Calculations on Ba2CuO2F2 [I4/mmm, No. 139] with HSE06 yield a largest sphere-integrated Cu moment magnitude of 0.66 μ_B.